Calculated properties

r²SCAN+rVV10 predicts that perovskite ScVO$_{3}$ has a cell volume (20 atoms) of 202.0 Å³.
r2SCAN predicts that NaYPt$_{6}$Au$_{2}$B$_{2}$ (P6/mmm) has a cell volume (12 atoms) of 198.6 Å³.
r2SCAN gives Ba$_{2}$HgO$_{4}$ (I4/mmm) a cell volume (14 atoms) of 240.9 Å³.
r2SCAN gives NaScCuAgCl$_{6}$ (R3) a cell volume (hexagonal axes, Z = 3) of 695.1 Å³.
PBEsol predicts that PbGe$_{3}$S$_{4}$ (Cm) has a cell volume (16 atoms) of 337.8 Å³.
r2SCAN predicts that wolframite-type InVO$_{4}$ has a cell volume of 131.8 Å³ and a number of formula units Z of 2.
r2SCAN gives CaPtGe (P2$_{1}$3) a cell volume of 269.3 Å³ and a number of atoms in the cell of 12.
PBEsol gives MgCd$_{2}$Se$_{3}$ (P$\bar{3}$m1) a cell volume of 130.0 Å³, a number of formula units Z of 1 and a volume per atom of 21.66 Å³.
r²SCAN+rVV10 gives MnTa3S6 (P6322) a cell volume of 360.0 Å³ and a number of formula units Z of 2.
PET-OMat-S (machine-learned potential) predicts that YAg4In (F-43m) has a cell volume of 493.9 Å³, a number of formula units Z of 4 and a volume per atom of 20.58 Å³.
r2SCAN gives CaNb$_{4}$Pd$_{2}$ (P6$_{3}$/mmc) a cell volume of 274.4 Å³, a number of formula units Z of 2 and a volume per atom of 19.60 Å³.
SevenNet-l3i5 (machine-learned potential) gives SrGaAl$_{2}$As (P3m1) a cell volume of 120.4 Å³, a number of formula units Z of 1 and a volume per atom of 24.07 Å³.